DFT results

Crystal & Space group & System & Functional & Result & experiment \\
\hline
lanthanum dititanate (La2Ti2O7) & C2/m, no. 12 & - & PBEsol & lowest ω_opt(Γ) (< 0 if imaginary) 78.21 cm⁻¹; mean high-frequency relative permittivity 4.199; direction-averaged CLTE at 300 K -0.577 10⁻⁶/K; Grüneisen parameter at 300 K -0.072; C_p(300 K) 215.6 J/(mol K); third-law entropy at 298.15 K 252.9 J/(mol K) & - \\
cobalt monoboride (CoB) & Pnma, no. 62 & (100) plane strained biaxially by -0.75% & PBEsol+DMFT & coefficient of the T-linear term in the electronic heat capacity 0.970 mJ/(mol K²) & unstrained CoB (Pnma): Sommerfeld coefficient 0.66 mJ/(mol K²) \\
Al₂Pt₄TiTh & R3̄m, no. 166 & - & r2SCAN & energy above the convex hull 0.0 meV per atom; E_coh 6.24 eV atom⁻¹; N(E_F) 0.34 per eV per atom; unenhanced Sommerfeld coefficient γ 6.40 mJ/(mol K²); mass density 13.08 g/cm^3; E_form (SOC) -1.160 eV atom⁻¹ & - \\
TeSe₂ & C2, no. 5 & - & r2SCAN+rVV10 & S_vib(50 K) 25.2 J/(mol K); S_vib(100 K) 58.5 J/(mol K); S_vib(200 K) 103.5 J/(mol K); S_vib(298 K) 132.0 J/(mol K); S_vib(600 K) 183.3 J/(mol K); S_vib(1000 K) 221.4 J/(mol K) & - \\
Ti2PtGa2 & P4/mbm & - & r2SCAN & energy above the convex hull 47 meV per atom; E_coh 4.85 eV atom⁻¹; N(E_F) 0.53 per eV per atom; unenhanced Sommerfeld coefficient γ 6.20 mJ/(mol K²); mass density 9.07 g/cm^3; E_form (SOC) -0.706 eV atom⁻¹ & - \\
Yb3SbIBr2 & P4/mmm & - & r2SCAN+rVV10 & energy above the convex hull 27 meV per atom; E_coh 3.71 eV atom⁻¹; N(E_F) 0.10 per eV per atom; unenhanced Sommerfeld coefficient γ 1.75 mJ/(mol K²); mass density 6.88 g/cm^3; E_form (SOC) -1.678 eV atom⁻¹ & - \\
Rh₈Mo & I4/mmm, no. 139 & (001) plane strained biaxially by -3% & PBEsol+DMFT & coefficient of the T-linear term in the electronic heat capacity 29.115 mJ/(mol K²) & - \\
AgRhCl6 & C2/m & - & r2SCAN+rVV10 & energy above the convex hull 88 meV per atom; E_coh 2.73 eV atom⁻¹; N(E_F) 0.30 per eV per atom; unenhanced Sommerfeld coefficient γ 5.60 mJ/(mol K²); mass density 3.58 g/cm^3 & - \\
PaCrNaS₄ & Imma, no. 74 & - & r2SCAN & energy above the convex hull 79 meV per atom; E_coh 4.73 eV atom⁻¹; N(E_F) 0.27 per eV per atom; unenhanced Sommerfeld coefficient γ 4.41 mJ/(mol K²); mass density 4.47 g/cm^3; E_form (SOC) -1.481 eV atom⁻¹ & - \\
AlGa₈Pt₆ & R3̄, no. 148 & - & r2SCAN & energy above the convex hull 22 meV per atom; E_coh 4.72 eV atom⁻¹; N(E_F) 0.21 per eV per atom; unenhanced Sommerfeld coefficient γ 7.3 mJ/(mol K²); mass density 11.92 g/cm^3; E_form (SOC) -0.671 eV atom⁻¹ & - \\
Sc₄Y₃LaO₁₂ & Pm, no. 6 & - & r2SCAN & S_vib(50 K) 22 J/(mol K); S_vib(100 K) 90 J/(mol K); S_vib(200 K) 252 J/(mol K); S_vib(298 K) 396 J/(mol K); S_vib(600 K) 702 J/(mol K); S_vib(1000 K) 946 J/(mol K) & - \\
InLuSi₂O₇ & C2, no. 5 & - & PET-OMAD-S (machine-learned potential) & direction-averaged CLTE at 300 K -0.838 10⁻⁶/K; Grüneisen parameter at 300 K -0.150; C_p(300 K) 192.7 J/(mol K); third-law entropy at 298.15 K 199.0 J/(mol K) & - \\
L10 PtCo & P4/mmm, no. 123 & +3.38% shear deformation between [100] and [001] & PBEsol+DMFT & coefficient of the T-linear term in the electronic heat capacity 44.74 mJ/(mol K²) & - \\
PtTiY & P6̄2m, no. 189 & - & PBEsol+DMFT & coefficient of the T-linear term in the electronic heat capacity 6.723 mJ/(mol K²) & - \\
In₃AuY₃ & C2/m, no. 12 & - & r2SCAN & energy above the convex hull 43 meV per atom; E_coh 3.98 eV atom⁻¹; N(E_F) 0.48 per eV per atom; unenhanced Sommerfeld coefficient γ 7.91 mJ/(mol K²); mass density 7.35 g/cm^3; E_form (SOC) -0.710 eV atom⁻¹ & - \\
In₁₁Mg₁₈ & Cm, no. 8 & - & r2SCAN & energy above the convex hull 48 meV per atom; E_coh 2.06 eV atom⁻¹; N(E_F) 0.35 per eV per atom; unenhanced Sommerfeld coefficient γ 23.5 mJ/(mol K²); mass density 4.22 g/cm^3 & - \\